DFT results

[r²SCAN] SrCa3Si8 [P-3m1]: cell volume = 263.2 Å³, number of formula units Z = 1
[GGA-PBE] NiAs-type titanium arsenide: conventional cell volume = 71.07 Å³, number of formula units Z = 2, volume per atom = 17.77 Å³
[vdW-DF-cx] rhombohedral KNaLiAu₃P₂ [R3m]: conventional cell volume (hexagonal axes, 24 atoms) = 530.7 Å³
[GGA-PBEsol] monoclinic Li₂ScBiS₄ [C2/m]: unit cell volume (16 atoms) = 306.1 Å³
[HSE] tetragonal YRh₂Sn [I4/mmm]: unit-cell volume = 142.6 Å³, number of formula units Z = 2
[r²SCAN+rVV10] monoclinic PbLa₂Te₄ [C2/m]: conventional cell volume (Z = 2) = 555.4 Å³
[rMS-RPBEl] rhombohedral YZnSbO [R-3m]: unit cell volume (hexagonal axes) = 483.6 Å³, number of formula units Z = 6
[r²SCAN] monoclinic GeSi₃ [P2/m]: cell volume V (8 atoms) = 165.9 Å³